Simulation summary

With DFT (r2SCAN), we obtain for wolframite-type GaTaO4 (P2/c) a nearest-neighbour Ta–O distance of 1.90 angstrom and a nearest-neighbour Ga–O distance of 1.95 angstrom.
With DFT (r2SCAN), we obtain for AuBa2O6Sc (Fm-3m) a band gap pressure coefficient of 22.5 meV/GPa, a calculated change in band gap per unit volumetric strain of -3.40 eV, a calculated volume deformation potential of the minimum direct band gap of -3.40 eV and a bulk modulus −V(∂P/∂V) of 151 GPa.
With r2SCAN+rVV10, we obtain for amorphous Sb16Te84 (remark: a learned potential made the glass) a mass density of 5.83 g/cm³.
Calculations on C18H22MgO14 (P-1) with r2SCAN+rVV10 yield an average QTAIM charge of Mg of 1.77 e, an average QTAIM charge of H of 0.34 e, an average QTAIM charge of C of 0.48 e and an average QTAIM charge of O of -1.27 e.
With DFT (r2SCAN), we obtain for Ca3P4Zn2 (C2/m) (at 300 K) a 50% quantile of the κL-weighted phonon frequency distribution of 66 cm-1 and a 90% quantile of the κL-weighted phonon frequency distribution of 166 cm-1.
Calculations on Ca2Ge2NiPt (P-4m2) with HISS yield a lowest ω_opt(Γ) (< 0 if imaginary) of 22.97 cm-1.
Calculations on Se2Sn (R-3m) (at 4.5 GPa) with hybrid DFT (HSE06) yield a calculated electronic band gap of 0.42 eV. Experimentally, Se2Sn (CdI2 type (C6), P-3m1) at ambient pressure has a band gap of 1.0 eV (indirect).
Calculations on Cl6Hg2TlU (Fm-3m) with r2SCAN+U yield a U-projected spin moment magnitude from a calculation with spin-orbit coupling of 1.04 μ_B.
Calculations on Be2CuGaSe4 (I-42m) with DFT (r2SCAN) yield a piezoelectric stress coefficient e33 maximized over crystal orientation of 0.18 C/m2, a longitudinal d_max of 1.7 pC/N, a highest piezoelectric d constant for shear deformation of 3.4 pC/N, a hydrostatic d coefficient magnitude of 0.0 pC/N, a longitudinal g_max of 20.3 mV m/N and a largest squared electromechanical coupling coefficient for thickness vibration of 0.3 %.
With DFT (r2SCAN), we obtain for Ir2MgSr2 (C2/c) a N(EF) including spin-orbit coupling of 0.58 per eV per atom.
Calculations on N3Ti4Zn (Cmcm) with a learned potential, quasi-harmonic to first order, on a structure that the potential relaxed and DFT didn't yield an orientationally averaged coefficient of linear thermal expansion α at 300 K from a machine-learned interatomic potential of 7.7 ppm/°C, a MLIP-predicted mean CLTE, 300 K to 1000 K of 9.0 ppm/°C, a MLIP-predicted mode-averaged Gruneisen parameter at T = 300 K of 1.56, a MLIP-predicted isochoric thermal pressure coefficient at 300 K of 4.47 MPa/K, an a-axis CTE at 300 K (MLIP) of 7.0 ppm/°C and a b-axis CTE at 300 K (ML potential) of 9.2 ppm/°C.
Calculations on Co2GeMoSi2Ti3 (Pm) with DFT (PBEsol) yield a near-Fermi-level density of states (DOS, window half-width ≈ 0.4 eV) of 0.572 states/eV per atom.
With DFT (r2SCAN), we obtain for AgNa2NpSe4 (P2/m) a 4d orbital population per Ag atom (occupied states) of 9.7, a DOS-weighted average of E − EF over occupied Ag 4d states of -3.74 eV, a 6d orbital population per Np atom (occupied states) of 2.3, a 5f orbital population per Np atom (occupied states) of 4.0, a DOS-weighted average of E − EF over occupied Np 5f states of -1.10 eV and a 4p orbital population per Se atom (occupied states) of 4.7.
With DFT (r2SCAN), we obtain for CuTiON (R3m) a G of 60 GPa and a Young's modulus (Y) of 162 GPa.
Calculations on Br4ORbTa (C2) with r2SCAN+rVV10 yield a calculated electronic band gap of a single layer of 2.56 eV and a calculated monolayer band gap with spin-orbit coupling of 2.51 eV.
Calculations on C8H8Cl2CoN2S2 (C2/c) with r2SCAN+rVV10 yield a stiffness matrix element C44 of 8.4 GPa, a stiffness matrix element C55 of 29.1 GPa, a stiffness matrix element C66 of 5.2 GPa, a stiffness matrix element C15 of 31.4 GPa, a stiffness matrix element C25 of 4.1 GPa and a stiffness matrix element C35 of 22.0 GPa.
With hybrid DFT (HSE06), we obtain for the Cd vacancy (V_Cd) in Cd4SSeTe2 (I-42m) a (2+/0) CTL above the VBM of 0.28 eV, a (2+/0) CTL below the CBM of 1.10 eV, a (0/1-) CTL above the VBM of 0.77 eV, a (0/1-) CTL below the CBM of 0.61 eV, a (1-/2-) CTL above the VBM of 0.85 eV and a (1-/2-) CTL below the CBM of 0.53 eV.
With r2SCAN+rVV10 with HSE06 band edges, we obtain for P6/mmm TiB2(10-11) on Ia-3 In2O3(110) (remark: this method failed a lab check: a barrier's change between two metals on one substrate) an electron barrier height of -0.54 eV and a hole barrier height of 3.14 eV.
Calculations on CeLi5Te4 (Immm) with hybrid DFT (HSE06) yield a calculated electronic band gap of 2.23 eV.
With DFT (r2SCAN), we obtain for Pt9Sn2Zr (P4/mmm) a partial DOS of Zr 4d states at EF per eV and Zr atom of 0.028, a partial DOS of Pt 5d states at EF per eV and Pt atom of 0.33, a partial DOS of Sn 5s states at EF per eV and Sn atom of 0.002 and a partial DOS of Sn 5p states at EF per eV and Sn atom of 0.088.
Calculations on AgCoZn2 (P4/mmm) with DFT (r2SCAN) yield an unscreened free-carrier plasma energy ħω_p of 5.27 eV, a lowest bare plasma energy over all polarisations of 4.02 eV, a lowest plasmon energy ħω_pl of 12.03 eV, a quasi-static Q_LSPR (−ε1/ε2) at 633 nm of 0.42, an opaque-surface solar absorptance α_sol of 37 % and a daylight transmission at 10 nm thickness of 22 %.
Calculations on SrPt2Sb2 (P4/nmm) with MS-PBEl (remark: doubtful: it includes the strain energy of another functional's geometry) yield a formation energy of -0.82 eV atom⁻¹.
Calculations on clinopyroxene CaGe2O6Zn with hybrid DFT (HSE06) yield a calculated smallest valence-to-conduction band separation at the same k-point of 4.70 eV, a calculated band gap with SOC of 4.55 eV, a ρ of 4.76 g/cm³ and an energy relative to competing phases of 18 meV per atom.
With SevenNet-0 (machine-learned potential), we obtain for the neutral Ru vacancy (V_Ru) in IrO4Ru (I4_1md) (24-atom cell, from the pure elements) a defect formation enthalpy ΔHf of 3.50 eV.
With DFT (r2SCAN), we obtain for the Nb5Ta4Zr(100) surface (P4/mmm) (5 Nb termination above ZrTa4) a work function Φ of 3.62 eV.
With AM05, we obtain for Bi on the Pb site (Bi_Pb) (site 1 of 3) in Pb4Se3Sn4Te5 (Cm) (1 in 8) (remark: doubtful: it includes the strain energy of another functional's geometry) an energy of substitution of 0.87 eV.
Calculations on Mo2NbTa6 (C2/m) with DFT (r2SCAN) yield an electric field gradient Vzz at Nb of 3.45 ×10²¹ V/m², an EFG asymmetry (Nb) of 0.76, a magnitude of the Nb quadrupole coupling constant of 26.7 MHz, a highest zero-field quadrupole resonance frequency of the Nb nuclei of 4.23 MHz, an electric field gradient Vzz at Mo of -2.68 ×10²¹ V/m² and an EFG asymmetry (Mo) of 0.24.
With DFT (r2SCAN), we obtain for BMg2Pd4Pt2 (I4/mmm) an electric field gradient Vzz at B of -0.57 ×10²¹ V/m², an EFG asymmetry (B) of 0.00, a magnitude of the B quadrupole coupling constant of 0.557 MHz and a highest zero-field quadrupole resonance frequency of the B nuclei of 0.279 MHz.
Calculations on AcRhPN (P4/nmm) with hybrid DFT (HSE06) yield a calculated band gap with SOC of 0.00 eV.
With r2SCAN+rVV10, we obtain for SrTe3 (P4/mmm) a calculated band gap with SOC of 0.00 eV.
Calculations on La2PdPt3Si4 (P-4m2) with DFT (r2SCAN) yield a CIELAB lightness L* of 72, a CIE 1976 a* coordinate of 2, a CIE b* of 5 and a C* value in CIELAB color space of 5.
With r2SCAN+rVV10, we obtain for monolayer MoSe2 on Bi(0001) a work of adhesion W_adh for rigid separation of 0.291 J/m^2, an equilibrium interlayer distance deq of 3.333 angstrom, a WF of the contact of 4.035 eV and a vacuum-level shift ΔE_vac upon sheet adsorption of 0.058 eV.